Compound	Symmetry	Method	Result
Sc8Co6GaGe	I4/mmm	DFT (PBEsol)	unit cell volume (Z = 2) 495.1 Å³
SrZnGa	P63/mmc	r2SCAN meta-GGA	unit cell volume (Z = 2) 149.7 Å³
Mg3WO6	R-3	DFT (PBEsol)	unit cell volume (hexagonal axes, Z = 6) 655.7 Å³; volume per atom 10.93 Å³
LaFe2O6	P-31m	r2SCAN meta-GGA	unit cell volume (9 atoms) 107.6 Å³
TiNb2Pt	Ama2	DFT-LDA	unit cell volume (Z = 4) 257.4 Å³
Ca3PBr3	Pm-3m	LC-ωPBE	unit cell volume 201.3 Å³; number of formula units Z 1
hexagonal V2N	-	PET-OMat-S (machine-learned potential)	unit cell volume 94.97 Å³; number of formula units Z 3
1T-NbSe2	P-3m1	DFT-LDA	unit cell volume 61.92 Å³; number of atoms in the cell 3